First-principles data

| Formula | Symmetry | Functional | V/N [Å3/atom] |
|---|---|---|---|
| SrCa2TeO6 | R-3 | HSE06 | 14.3 |
| BiVF$_6$ | Fm-3m, No. 225 | r²SCAN | 18.5 |
| Cu2Au2O3 | I41/amd | r²SCAN | 13.3 |
| LiYCdCl6 | P-31c | r²SCAN+rVV10 | 24.2 |